Computed values

At the DFT-r2SCAN level, β-SnB4O7 shows a zz component of the Sn electric-field-gradient tensor in its principal axis system of -11.7 ×10²¹ V/m² and an EFG asymmetry parameter η at the Sn site of 0.30.

According to DFT-r2SCAN, the Ba-Cu-In compound BaCu2In (P63/mmc) has an imaginary part of the interband dielectric function at 3 eV of 5.0 and an imaginary part of the interband dielectric function at 5 eV of 4.1.

According to DFT-r2SCAN, the Ti-In-Bi compound Ti6InBi (P-6m2) (remark: doubtful: the cell and its end members may not have kept one structure) has a ΔE_mix vs. P63/mmc Ti3In and P63/mmc Ti3Bi of -8.501 meV/atom.

At the DFT-r2SCAN level, Ba6SrZrB6O18 (R-3) (at 600 K) shows a κL ∥ a (within one 100 nm grain) of 0.84 W/mK, a b-axis lattice thermal conductivity of a single 100 nm grain of 0.84 W/mK and a lattice thermal conductivity κL of an individual 100 nm crystallite along the c axis of 0.98 W/mK.

According to r2SCAN+rVV10, Zn2Cd3TeSe4 (Imm2) (at 300 K) has a lattice thermal conductivity κL of 2.9 W/mK, a lattice thermal conductivity κl in the absence of isotopic disorder of 3.0 W/mK, a phonon thermal conductivity κph in grains of size 100 nm of 1.7 W/mK, a thermal diffusivity of the lattice of 2.0 mm²/s, an isochoric volumetric heat capacity of 1.48 MJ/(m³ K) and a heat-capacity-weighted mean anharmonic linewidth relative to frequency (%) of 2.3.

According to DFT-r2SCAN, the Ca-Y-Al compound CaY2Al9 (R-3m) has a DOS at EF of 0.37 per eV per atom.

According to r2SCAN with HSE06 band edges, S on O's site in monoclinic ZrO2 (P21/c) (site 4e at 0.43 0.17 0.66, in the growth that favours it most) (remark: further charges may be stable) has a formation energy (charge -2, Fermi level at VBM) of 12.36 eV.

At the DFT-r2SCAN level, the Sc-Au compound Sc2Au (Pnma) shows a worst-axis resistivity scaling figure of merit ρ0 × λ of 49.7 ×10⁻¹⁶ Ω m².

According to r2SCAN+rVV10, Na2Ir(OH)6 (P-1) has a hole effective mass along a direction 17° from [10−1] of 4.1 mₑ and an effective mass of holes at 17° to the b-axis of 6.6 mₑ.

At the DD-RSH-CAM level, Mg on La's site in rhombohedral LaAlO3 (R-3c) (remark: further charges may be stable) shows a (+/-) transition level above the valence band of 1.45 eV and a (+/-) transition level below the conduction band of 5.02 eV.

At the r2SCAN+rVV10 and r2SCAN level, anti-CdCl2-type Cs2O (R-3m) shows a ⟨ħω_LO⟩ of 37 meV.

At the DFT-r2SCAN level, SnAs3 (tin arsenide) (R-3m) shows a zz component of the Sn electric-field-gradient tensor in its principal axis system of 1.20 ×10²¹ V/m², an EFG asymmetry parameter η at the Sn site of 0.00, a zz component of the As electric-field-gradient tensor in its principal axis system of -8.00 ×10²¹ V/m², an EFG asymmetry parameter η at the As site of 0.95, an abs(CQ) for As of 60.1 MHz and a highest-frequency As NQR line of 34.3 MHz.

According to DFT-r2SCAN, MnCsC3N3 (Fm-3m) (-2.25% uniaxial strain along [111], other dimensions held) has a density of states within about 0.4 eV of the Fermi energy of 0.210 states/eV per atom, a spin polarization near the Fermi level of -100 % and a largest atomic spin magnetic moment of 1.482 Bohr magnetons.

At the DFT-HSE06 level, the Nb-Mn-Zn compound Nb3Mn8Zn (P3m1) (remark: doubtful: the average over energy may be far from the value at the Fermi level itself, and can even change the other way) shows a density of states within about 0.4 eV of the Fermi energy of 0.635 states/eV per atom.

At the r2SCAN+rVV10 level, SiB3(110) (Imma) with a TiN(100) (Fm-3m) overlayer (remark: this method failed a lab check: work of separation) shows a work of separation per unit area of 1.67 J/m^2.

According to r2SCAN+rVV10, Ba4BiI5 (barium bismuth iodide) (Immm) has a calculated band gap Eg of 1.46 eV.

According to r2SCAN+SOC, magnetoplumbite-type Fe12SrO19 has a total spin magnetisation (μ₀M_spin) of 0.67 T. When it is measured, the saturation magnetisation is 0.461 T (magnetoplumbite).

At the DFT-r2SCAN level, Ta2Ni3Se8 (Pbam) shows a volume per atom of 21.6 Å³/atom.

According to r2SCAN+U, Sr3ZrV2O9 (strontium zirconium vanadium oxide) (C2) has an elastic stiffness constant C11 of 297 GPa, an elastic stiffness constant C12 of 94.5 GPa, an elastic stiffness constant C13 of 100 GPa, an elastic stiffness constant C22 of 296 GPa, an elastic stiffness constant C23 of 102 GPa and an elastic stiffness constant C33 of 290 GPa.

At the DFT-r2SCAN level, Li6CrF12 (lithium chromium fluoride) (R-3) shows a first-neighbor distance r(Cr–F) of 1.74 angstrom and a first-neighbor distance r(Li–F) of 1.91 angstrom.

According to DFT-r2SCAN, the Ca-Cu-In compound Ca2CuIn3 (Pmm2) has a 3d orbital population per Cu atom (occupied states) of 9.8, a Cu 3d-band center vs. EF (occupied states) of -2.77 eV, a 5s orbital population per In atom (occupied states) of 1.3, an In 5s-band center vs. EF (occupied states) of -5.70 eV, a 5p orbital population per In atom (occupied states) of 2.7 and an In 5p-band center vs. EF (occupied states) of -2.23 eV.

At the r2SCAN+DMFT at 600 K level, Al2Ti7O15 (aluminum titanium oxide) (C2/m) shows a magnetic-ion contribution to the states at the poorer edge of the DMFT gap (0 if there is no gap or a wide band sets it) of 0.00 %.

According to r2SCAN+SOC, Y3CuGeSe7 (P63) has a S (undoped, 900 K) of -449 uV/K.

According to r2SCAN+rVV10, Al3CuP2Se2 (P-4m2) has a modulus of rigidity of 39 GPa and a Young's modulus of elasticity of 101 GPa.